DFT results

YRhSi<sub>3</sub> in Cmmm, No. 65 | r2SCAN | unit cell volume (20 atoms): 353.4 Å³